Simulation summary

Within r²SCAN+rVV10, hexagonal AgCaSb (space group P6₃/mmc) is found to have an interband ε2 at 3 eV of 15 and an interband ε2 at 5 eV of 6.2.